DFT results

compound & symmetry & system & method & remark & result & lab value \\
\hline
Au2ZnSiSe4 & Pmn21 & - & HSE06 & - & calculated E$_g$ 1.8 eV & - \\
B1 Ga2 In1 Sb4 & Pm & +3% biaxial strain parallel to (001), zero out-of-plane strain & r2SCAN & doubtful: the average over energy may be far from the value at the Fermi level itself, and can even change the other way & electronic DOS in a window of about ±0.2 eV centered on the Fermi energy 0.052 states/eV per atom & - \\
Ba1 F2 O7 Si2 Y2 & P$\bar{1}$ & substitutional Al impurity at the Si site (Al$_{Si}$), crystallographic site 2i, (x, y, z) = (0.27, 0.93, 0.22) & HSE06 & further charges may be stable & (0/-) acceptor level above the valence band 0.80 eV; (0/-) acceptor level below the conduction band 6.13 eV & - \\
gadolinium orthogallate (GdGaO$_3$) & R$\bar{3}$c & - & r2SCAN & - & mass per unit volume 8.19 g/cm^3 & - \\
UGeO4 & I41/a & - & HSE06 & - & calculated E$_g$ 3.1 eV & - \\
As2 La1 Ni1 Ti1 & I$\bar{4}$m2 & - & optB86b-vdW & - & calculated E$_g$ 0.0 eV & - \\
Ni1 Pt3 & Pm$\bar{3}$m & at the lattice parameters of TaPt$_3$ & r2SCAN-L & - & total magnetic moment per atom 0.4 μ_B/atom & - \\
Ag1 Bi2 O4 & P4/ncc & temperature: 300 K & r2SCAN & - & phonon thermal conductivity (κ$_{ph}$) 4.0 W/(m K); lattice contribution to thermal conductivity in the isotopically pure limit 4.0 W/(m K); lattice thermal conductivity at a grain size of 100 nm 2.8 W/(m K); thermal diffusivity of the lattice 1.9 mm²/s; constant-volume volumetric heat capacity ρc_v 2.09 MJ/(m³ K); heat-capacity-weighted anharmonic linewidth-to-frequency ratio in percent 2.8 & - \\
Be(NH3)2Cl2 & P21/c & - & r2SCAN+rVV10 & - & E$_{form}$ -0.9 eV/atom & Be(NH3)2Cl2 (phase not stated): formation enthalpy = -843.9 kJ/mol (298.15 K) \\
In4 S2 Se3 Te1 & Pm & free-standing 2D crystal, 2-layer slab & r2SCAN+D4 & - & energy of cleavage 0.2 J/m² & - \\
Ag2InAlSe4 & I-4 & - & r2SCAN+rVV10 & - & bulk modulus B$_0$ 57 GPa & - \\
Br6 Mn1 Pb2 & C2/m & - & r2SCAN+U+rVV10 & - & distance to the convex hull 23 meV per atom; mass per unit volume 5.87 g/cm^3; formation enthalpy with spin-orbit coupling -1.037 eV/atom & - \\